La2Pt2O5 [P42/m, No. 84]; r²SCAN; volume 14 Å³ per atom
TiPdZn2 [F-43m, No. 216]; PET-MAD-S 1.6 (machine-learned potential); volume 14 Å³ per atom